HfCo4Ru [F-43m]
functional: r²SCAN
σ<sub>abs</sub>/V for a small spherical nanoparticle in water at λ = 400–700 nm: 11 μm²/μm³
σ<sub>abs</sub>/V for a small spherical nanoparticle in water at λ = 700–1350 nm: 3.8 μm²/μm³